DFT results

| Compound | Space group | Case | Functional | Remark | Result |
|---|---|---|---|---|---|
| NiKCs2Br6 | P-3m1, No. 164 | - | r2SCAN+U+rVV10 | - | magnetization M 0.10 μB per atom |
| Ni2Ca3P3 | Cmcm, No. 63 | - | DFT-r2SCAN | - | density of states at the Fermi energy 0.29 per eV per atom |
| BaPtAgIn | R3m | - | DFT-r2SCAN | - | bare plasma frequency ω_pl 4.73 eV; RMS Fermi velocity 6.66 ×10⁵ m/s; ρ·λ 16.7 ×10⁻¹⁶ Ω m²; ħω_p,min 2.47 eV; highest plasma frequency ω_p in any direction 5.52 eV; best-axis ρλ 12.9 ×10⁻¹⁶ Ω m² |
| HfGa2O5 | Pbam, No. 55 | - | DFT-r2SCAN | - | formation energy per atom -2.59 eV per atom |
| NpRbBr6 | C2/m, No. 12 | - | r2SCAN+rVV10 | - | magnitude of the spin contribution to the neptunium magnetic moment in the presence of SOC 2.18 μ_B |
| inverse spinel nickel gallate | Imma, No. 74 | - | r2SCAN+U | - | ⟨q_Bader⟩(Ni) 1.33 e; ⟨q_Bader⟩(Ga) 1.99 e; ⟨q_Bader⟩(O) -1.33 e |
| Pd5CoSi3 | Amm2, No. 38 | double counting: fixed, bands: r2scan, kelvin: 600 | r2SCAN+DMFT at 600 K with a fixed double counting | - | proportion of states on the magnetic ions at the poorer edge of the DMFT band gap, defined as 0 if the gap is absent or set by a broad band 0.00 % |
| Sr2Ag3In | Cm | - | DFT-r2SCAN | - | resistivity × MFP, worst axis 28.1 ×10⁻¹⁶ Ω m² |
| pseudowollastonite-type strontium germanate(100) slab | - | - | DFT-r2SCAN | - | γ_surf 0.79 J/m2 |
| Cm2BrCl5 | Pm, No. 6 | - | r2SCAN+rVV10 | - | spacing between the uppermost valence band and the next one of like spin 0.01 eV |
| SnRbCsI6 | P42/mmc, No. 131 | - | LAK | doubtful | ΔE vs. F-43m order -0.298 meV per atom |
| TaKB2O6 | Pmn21, No. 31 | conduction electrons | HSE06 with spin–orbit coupling | - | thermopower at 600 K for a doping level of 1e+18 cm⁻³ -644 μV/K; thermopower at 600 K for a doping level of 1e+19 cm⁻³ -446 μV/K; thermopower at 600 K for a doping level of 1e+20 cm⁻³ -256 μV/K; thermopower at 600 K for a doping level of 1e+21 cm⁻³ -101 μV/K |
| Ga2Pt2ScY | P-3m1, No. 164 | - | DFT-r2SCAN | - | average Bader volume per Y atom 15.2 Å^3; average Bader volume per Sc atom 10.4 Å^3; average Bader volume per Pt atom 26.7 Å^3; average Bader volume per Ga atom 16.0 Å^3 |
| antimony occupying the germanium site at the interface of GaAs grown on (001)-oriented germanium | - | at a coverage of 1.55 × 10¹⁴ atoms cm⁻² | DFT-r2SCAN | - | impurity energy at the interface relative to the Ge interior -0.09 eV |
| Al2Pd7Si2 | Imm2, No. 44 | - | DFT-r2SCAN | - | formation energy per atom -0.70 eV per atom |
| NdTe2 | P4/nmm | - | r2SCAN+rVV10 | - | DOS at the Fermi level (SOC included) 0.19 per eV per atom |